We ran GLLB-SC on a two-dimensional (2D) nanosheet of AsGaSiTe (180°-twisted bilayer, Te-on-Si stacking) and found that its calculated direct gap Eg,dir is 1.591 eV.

When Ti5Zn (Cmmm) is calculated with r²SCAN, the elastic modulus c44 is 80.3 GPa, the elastic modulus c55 is 96.4 GPa and the elastic modulus c66 is 86.4 GPa.

When S 2p core-level photoemission in O7STe2 (#31) (reference: 2H-TaS2, in space group 194) is calculated with r²SCAN, the VBM-referenced binding energy (BE) is 166.88 eV, the core-electron binding energy shift (ΔCEBE) is 6.07 eV, the core-level shift excluding final-state screening is 4.07 eV and the core-level shift due to final-state effects is 2.00 eV.

When cobalt carbonate (CoCO3) (#63) is calculated with HSE, the calculated band gap is 4.70 eV.

We ran r2SCAN+U on Cr2Ni3O8 (#20) (300 K) and found that its 50% thermal conductivity accumulation frequency is 71 1/cm and its 90% thermal conductivity accumulation frequency is 132 1/cm.

When GePbS6Se2Zr2 (#8) (external pressure of 1.5 GPa) is calculated with PET-OMat-S+D3(BJ) (machine-learned potential), the lowest Γ-point phonon frequency excluding acoustic modes (imaginary reported as negative) is 37.63 1/cm.

When HfMgTi (#129) is calculated with r²SCAN, the modulus of elasticity in shear is 39.4 GPa, the Young's modulus (Y) is 98.7 GPa, the negative ratio of transverse to axial strain is 0.25, the mass per unit volume is 6.70 g/cm³, the K is 66.1 GPa and the universal anisotropic index is 3.6.

We ran r²SCAN on Ga2Pt2SrY (#164) and found that its (ρλ)_c is 28.64 10⁻¹⁶ Ω m².